First-principles data

Task: estimate the r²SCAN result for CuCNH2S2 (P2_12_12_1, No. 19).
Answer: Fröhlich coupling constant α for electrons 1.10, electron polaron binding energy 54 meV, effective mass of the electron polaron 2.0 m_0 and average ħω_LO 49 meV

Task: estimate the r²SCAN result for V2TiBi6O16 (C2, No. 5).
Answer: Fröhlich coupling constant α for electrons 3.42, electron polaron binding energy 181 meV, Fröhlich α (holes) 5.65 and average ħω_LO 50 meV

Q: What does r2SCAN+rVV10 and r2SCAN give for CuSrSbSe3 (P2_1/m, No. 11)?
A: The Fröhlich coupling constant α for electrons is 1.24, the electron polaron binding energy is 27 meV, the Fröhlich α (holes) is 3.15, the polaron binding energy for holes is 70 meV and the average ħω_LO is 21 meV.

Task: estimate the r2SCAN+rVV10 and r2SCAN result for SrAg2SnSeS3 (P1).
Answer: Fröhlich coupling constant α for electrons 1.09, electron polaron binding energy 24 meV, effective mass of the electron polaron 0.34 m_0, Fröhlich α (holes) 1.34, polaron binding energy for holes 29 meV and hole polaron effective mass 0.52 m_0